Simulation summary

Sr2CuAl (space group R3m) / r2SCAN+rVV10 / conventional cell volume (hexagonal axes, 12 atoms) 407.5 Å³ / volume per atom 33.96 Å³
Fe2CoAl (space group P4/mmm) / PBE / unit cell volume (4 atoms) 47.71 Å³
Heusler LiIrGa2 / MS2 / conventional cell volume 217.9 Å³ / number of formula units Z 4 / volume per atom 13.62 Å³
Sb2SeTe2 (space group R3m) / r2SCAN+D3(BJ) / volume of the conventional unit cell (hexagonal axes, Z = 3) 458.6 Å³
SrAlSi (space group P-6m2) / r²SCAN / unit cell volume 74.75 Å³ / number of atoms in the cell 3
FeOCl-type TiNBr / LDA / unit cell volume (6 atoms) 104.0 Å³ / volume per atom 17.33 Å³
In3NAs2 (space group P3m1) / PBEsol / unit cell volume (6 atoms) 141.1 Å³
Li3VS4 (space group P-43m) / r2SCAN+rVV10 / unit cell volume 202.3 Å³ / number of formula units Z 1
Pd3In (space group Pm-3m) / r²SCAN / unit cell volume 64.27 Å³ / number of atoms in the cell 4
Sr2AgIn (space group Fm-3m) / r²SCAN / unit cell volume (16 atoms) 508.3 Å³
TiOsP (space group P-62m) / PBEsol / cell volume V 122.8 Å³ / number of formula units Z 3
TlCuMnO2 (space group Pnma) / PBE+U / volume of the conventional unit cell (Z = 4) 336.8 Å³
CsSmGeSe4 (space group P2_12_12_1) / vdW-DF-cx / volume of the unit cell 856.8 Å³ / number of atoms in the cell 28
MgAu8Ga2 (space group C2/m) / PET-OMat-S (machine-learned potential) / volume of the conventional unit cell 389.9 Å³ / number of atoms in the cell 22
BaSr2Al3Si3H3 (space group R3) / PBEsol / volume of the unit cell (hexagonal axes) 685.9 Å³ / number of atoms in the cell 36
NaLiGeTeO6 (space group R3) / r²SCAN / unit cell volume (hexagonal axes) 341.7 Å³ / number of atoms in the cell 30 / volume per atom 11.39 Å³
NaLiO2 (space group P63/mmc) / r²SCAN / volume of the conventional unit cell 80.32 Å³ / number of formula units Z 2
TaHfSe4 (space group P2/m) / rev-vdW-DF2 / unit cell volume 138.5 Å³ / number of atoms in the cell 6
SnBi (space group I-4m2) / PET-OMat-S (machine-learned potential) / unit-cell volume (4 atoms) 127.0 Å³ / volume per atom 31.74 Å³
L12 HfPt3 / PET-OMat-S (machine-learned potential) / cell volume V (4 atoms) 65.42 Å³
Ag4Cu5Sn2Sb (space group Cm) / PET-MAD-S 1.6 (machine-learned potential) (remark: doubtful: it relaxed to a cell whose proportions differ from the given one's by over 8%) / cell volume (Z = 2) 394.3 Å³ / volume per atom 16.43 Å³
YInGaN3 (space group C2/m) / PET-OMat-S (machine-learned potential) / unit-cell volume 305.9 Å³ / number of atoms in the cell 24
Ga3SbN4 (space group P-43m) / PBE / unit-cell volume (Z = 1) 111.2 Å³
CdSiSbAs (space group I2_12_12_1) / BEEF-vdW / volume of the conventional unit cell 455.5 Å³ / number of formula units Z 4
Zn15Ni13Al2O30(OH)2 (space group Cm) / r2SCAN+U / unit cell volume 1202 Å³ / number of formula units Z 2
MgZn2As2 (space group P-3m1) / HSE06+D3 / conventional cell volume (5 atoms) 90.90 Å³
Co2ZrSi2 (space group I4/mmm) / LDA / unit cell volume 128.1 Å³ / number of atoms in the cell 10
Mg3Zn3Se4O2 (space group R32) / MACE-MPA-0+D3(BJ) (machine-learned potential) / unit cell volume (hexagonal axes) 688.6 Å³ / number of formula units Z 3
CsDyTe2 (space group R-3m) / HSE06 / conventional cell volume (hexagonal axes) 475.4 Å³ / number of atoms in the cell 12 / volume per atom 39.62 Å³
PtRh3Al4 (space group Im-3m) / MACE-MPA-0 (machine-learned potential) / volume of the unit cell 220.3 Å³ / number of atoms in the cell 16
LaTaN2O (space group Fmmm) / PET-OMAD-S (machine-learned potential) / volume of the unit cell (Z = 8) 520.8 Å³ / volume per atom 13.02 Å³
Mg2ScTi3C2Sn2 (space group Fmmm) / HSE06 / unit cell volume 641.5 Å³ / number of atoms in the cell 40 / volume per atom 16.04 Å³